monoclinic Tl$_2$TeI$_6$ (P2$_1$/c) by r2SCAN meta-GGA → cohesive energy per atom 2.00 eV atom⁻¹
marokite (CaMn$_2$O$_4$) by r²SCAN+rVV10 → cohesive energy per atom 5.49 eV atom⁻¹
orthorhombic gadolinium scandium sulfide GdScS$_3$ (Pnma) by r2SCAN meta-GGA → cohesive energy per atom 5.67 eV atom⁻¹
hexagonal LiIO$_3$ (P6$_3$) by r²SCAN+rVV10 → cohesive energy per atom 3.38 eV atom⁻¹
α-AgGaO2 (R-3m) by r2SCAN meta-GGA → cohesive energy per atom 4.24 eV atom⁻¹
trigonal magnesium niobium oxide Mg$_4$Nb$_2$O$_9$ (P-3c1) by r2SCAN meta-GGA → cohesive energy per atom 6.02 eV atom⁻¹